Task: estimate the HISS result for La2ZnO4 (I4/mmm).
Answer: computed band gap by HISS 2.82 eV and computed excess of the least direct gap over the band gap by HISS 0.65 eV